{"compound": "Mg₆SnZn", "space_group": "Amm2, No. 38", "method": "r2SCAN", "unit-cell volume [Å³]": 342.1, "number of formula units Z": 2}
{"compound": "O₇P₂V", "space_group": "P2₁, No. 4", "method": "r2SCAN+rVV10", "volume of the conventional unit cell (20 atoms) [Å³]": 246.4}
{"compound": "O₆RhSbTi", "space_group": "P4₂nm, No. 102", "method": "r2SCAN+U", "unit cell volume (Z = 2) [Å³]": 197.1}
{"compound": "B2 RhY", "method": "PW91", "unit cell volume [Å³]": 40.28, "number of formula units Z": 1}
{"compound": "AgCu₉", "space_group": "P4/mmm, No. 123", "method": "PET-OMAD-S (machine-learned potential)", "unit cell volume [Å³]": 119.0, "number of atoms in the cell": 10, "volume per atom [Å³]": 11.90}
{"compound": "CoFe", "space_group": "Pm-3m, No. 221", "method": "revPBE", "unit cell volume (2 atoms) [Å³]": 23.65}
{"compound": "CuAlSi2O6", "space_group": "C2/c", "method": "r2SCAN", "cell volume [Å³]": 398.8, "number of formula units Z": 4}
{"compound": "PoSe₂", "space_group": "R-3m, No. 166", "method": "LDA", "volume of the conventional unit cell (hexagonal axes) [Å³]": 502.1, "number of formula units Z": 6}
{"compound": "Bi₄O₅S", "space_group": "P-1, No. 2", "method": "r2SCAN+rVV10", "unit-cell volume [Å³]": 348.6, "number of formula units Z": 2, "volume per atom [Å³]": 17.43}
{"compound": "Br₇ClNb₂", "space_group": "Cm, No. 8", "method": "PET-MAD-S 1.6+D3(BJ) (machine-learned potential)", "conventional cell volume (20 atoms) [Å³]": 570.2}
{"compound": "Sr2SnSe3", "space_group": "Imm2", "method": "r2SCAN+rVV10", "cell volume V [Å³]": 356.8, "number of formula units Z": 2}
{"compound": "Cs₃Ni₂O₄Rb", "space_group": "Amm2, No. 38", "method": "r2SCAN", "cell volume V [Å³]": 508.9, "number of formula units Z": 2}
{"compound": "HfNbCN", "space_group": "R3m", "method": "PBEsol", "unit cell volume (hexagonal axes, 12 atoms) [Å³]": 135.4}
{"compound": "Br₁₂Ce₇Tc", "space_group": "R-3, No. 148", "method": "r2SCAN+U", "unit cell volume (hexagonal axes, Z = 3) [Å³]": 2211}
{"compound": "BePtTe₃", "space_group": "R-3, No. 148", "method": "r2SCAN+rVV10", "volume of the unit cell (hexagonal axes) [Å³]": 768.3, "number of formula units Z": 6}
{"compound": "Al₂NbO₈P", "space_group": "Cmmm, No. 65", "method": "r2SCAN+D3(BJ)", "conventional cell volume [Å³]": 217.1, "number of formula units Z": 2}
{"compound": "Ba3BiC3H3TeIF6", "space_group": "P3", "method": "rev-vdW-DF2", "conventional cell volume [Å³]": 679.3, "number of formula units Z": 2, "volume per atom [Å³]": 18.87}
{"compound": "Cd₂HgSe₄Sn", "space_group": "I-4, No. 82", "method": "r2SCAN", "unit cell volume (Z = 2) [Å³]": 500.7, "volume per atom [Å³]": 31.30}
{"compound": "AsNa₃Te₄", "space_group": "P-42₁c, No. 114", "method": "PBE", "unit cell volume [Å³]": 499.0, "number of formula units Z": 2}
{"compound": "FeScSi₇Y₂₃", "space_group": "P1, No. 1", "method": "r2SCAN", "cell volume V [Å³]": 887.4, "number of formula units Z": 1, "volume per atom [Å³]": 27.73}
{"compound": "Ga₄GeSb₂Te", "space_group": "I-4, No. 82", "method": "HSE06", "unit cell volume (Z = 2) [Å³]": 445.3}
{"compound": "LiSnBr3", "space_group": "R3c", "method": "r2SCAN+rVV10", "volume of the unit cell (hexagonal axes) [Å³]": 862.8, "number of atoms in the cell": 30}
{"compound": "RbHg5Cl11", "space_group": "C2/m", "method": "r2SCAN+rVV10", "unit cell volume [Å³]": 918.3, "number of formula units Z": 2}
{"compound": "CuHfSi₂", "space_group": "P4/nmm, No. 129", "method": "r2SCAN+SOC", "unit cell volume (8 atoms) [Å³]": 120.3}